Computed values

Lu2Te4O11 (C2/c) was studied in r²SCAN shifted to the HSE06 gap, where its direct absorption onset at α = 1 μm⁻¹ equals 4.70 eV, its theoretical optical absorption onset relative to E_g equals 0.08 eV, its direct absorption onset at α = 10 μm⁻¹ equals 4.82 eV, its α_dir(589 nm) equals 0.00 per μm and its ideal solar conversion efficiency of a 0.5 micron thick PV cell without phonon-assisted absorption equals 0.0 %.
Within r²SCAN+U, the lanthanum iron tin oxide LaFe2SnO6 (P1) is found to have a mean phonon frequency ⟨ω⟩ for La atoms of 125 1/cm, a mean phonon frequency ⟨ω⟩ for Fe atoms of 227 1/cm, a mean phonon frequency ⟨ω⟩ for Sn atoms of 202 1/cm and a mean phonon frequency ⟨ω⟩ for O atoms of 409 1/cm.
Within r²SCAN, Li3AlSiO5 (Pna2_1) is found to have an Al 3p electron count per atom (filled states) of 0.7, an Al 3p-band center vs. VBM (occupied states) of -3.79 eV, a Si 3p electron count per atom (filled states) of 0.9, a Si 3p-band center vs. VBM (occupied states) of -3.69 eV, an O 2p electron count per atom (filled states) of 5.3 and an O 2p-band center vs. VBM (occupied states) of -2.26 eV.
Within r²SCAN, LaY3V4O16 (C222) (remark: signs depend on the cell's orientation) is found to have a piezoelectric modulus e14 of 0.03 C/m², a piezoelectric modulus e25 of -0.02 C/m² and a piezoelectric modulus e36 of -0.02 C/m².
O vacancy in SrCa5O6 (C2/m) (site 8j at 0.24 0.33 0.75, in the growth that favours it most) was studied in r²SCAN with HSE06 band edges (remark: further charges may be stable), where its formation energy with the Fermi level at midgap equals -0.12 eV.
Within r²SCAN, Hg(Zn) in chalcopyrite ZnSiAs2 (I-42d) (1 in 16) is found to have a ΔE_sub of 1.06 eV.
Within AM05, the barium copper phosphide BaCu2P2 (P4/nmm) is found to have an average volume per atom of 17.4 Å^3/atom.
YIr3 intermetallic (R-3m) was studied in r²SCAN, where its net magnetic moment μ equals 0.00 μB per atom.
Within r²SCAN, PtIn2 on AlGaN2(000-1) is found to have an areal energy density of the interface of 2.02 J m⁻².
the yttrium scandium aluminum nitride Y2Sc2AlN5 (R3m) was studied in BEEF-vdW, where its theoretical minimum direct band gap equals 1.137 eV.
TaWO5 (C2/c) was studied in r²SCAN+U, where its largest atomic magnetic moment equals 0.41 μ_B, its volume magnetization μ_0M equals 0.00 T and its energy by which FM order is favored over the best competing order equals -6 meV per magnetic atom.
Within r²SCAN, CsZnPO4 (Pna21) is found to have a magnitude of e²qQ/h at the Zn site of 5.38 MHz, a highest NQR transition frequency for Zn of 1.54 MHz, an electric field gradient V_zz at P of 0.27 ×10²¹ V/m² and a phosphorus electric field gradient (EFG) asymmetry parameter of 0.88.
Within r²SCAN, the (110) surface of Mg2HgAs2 (Ibca) is found to have a γ_surf of 0.51 J m⁻².
the rubidium mercury ruthenium oxide RbHgRu2O8 (C2/m) was studied in r²SCAN shifted to the HSE06 gap, where its theoretical optical absorption onset relative to E_g equals 0.19 eV, its direct absorption onset at α = 10 μm⁻¹ equals 0.63 eV, its α_dir(589 nm) equals 21 per μm and its ideal solar conversion efficiency of a 0.5 micron thick PV cell without phonon-assisted absorption equals 7.7 %.
Within r²SCAN, La3Ir2Zn4 intermetallic (C2/m) is found to have a ħω_p of 3.65 eV, a root-mean-square Fermi velocity of 4.20 ×10⁵ m/s, a ρλ of 16.7 ×10⁻¹⁶ Ω m², an ω_p,min of 3.09 eV, a ħω_p (max) of 4.35 eV and a product of bulk resistivity and mean free path (ρ_0λ) along the optimal axis of 12.7 ×10⁻¹⁶ Ω m².
Within r²SCAN, BaCa3 (Pmmm) is found to have a cohesive energy E_c of 2.04 eV/atom and a theoretical density of 2.21 g/cm3.
Within r²SCAN+rVV10, amorphous Si oxynitride with 32% N (remark: a learned potential made the glass) is found to have an average Born effective charge of N of -2.09 e, an average Born effective charge of O of -1.76 e and an average Born effective charge of Si of 3.21 e.
the sodium zinc tin sulfide Na2ZnSn2S6 (Fdd2) (on the r2SCAN+rVV10 structure) was studied in DD-r²SCANH with spin-orbit coupling, where its theoretical smallest direct band-gap energy E_g,dir equals 3.56 eV. In experiments on it, the band gap is 2.71 eV (orthorhombic).
Within AK13, GeF4 (I-43m) (at 1 GPa) is found to have a theoretical minimum direct band gap of 7.841 eV.
Within r²SCAN shifted to the HSE06 gap, Fr2RbAmF6 (R-3m) is found to have a direct absorption onset at α = 1 μm⁻¹ of 3.76 eV, a theoretical optical absorption onset relative to E_g of 0.04 eV, a direct absorption onset at α = 10 μm⁻¹ of 7.69 eV, an α_dir(589 nm) of 0.00 per μm and an ideal solar conversion efficiency of a 0.5 micron thick PV cell without phonon-assisted absorption of 0.1 %.
Within r²SCAN shifted to the HSE06 gap, the lithium neptunium sulfide Li4Np3S8 (R-3m) is found to have a n_o(589 nm) of 2.56 and a c-axis refractive index at 589 nm of 2.27.
ScNiAuZn intermetallic (F-43m) was studied in r²SCAN, where its enthalpy of formation equals -0.47 eV/atom.
Within r²SCAN shifted to the HSE06 gap, the sodium platinum scandium oxide Na3PtSc3O8 (R-3m) is found to have a long-wavelength refractive index of 1.94, a high-frequency relative permittivity of 3.78, an index of refraction n for 589 nm light of 1.99, a Δn(λ → ∞) of 0.169, a birefringence at a wavelength of 589 nm of 0.186 and an Abbe number of 31.
scheelite-type PbWO4 (I4_1/a) (on the r2SCAN structure) was studied in G₀W₀@r²SCAN, plus r²SCAN's shift by spin-orbit coupling, where its theoretical smallest direct band-gap energy E_g,dir equals 4.93 eV. Experimentally, PbWO4 (I41/a) has a band gap of 3.9 eV (scheelite).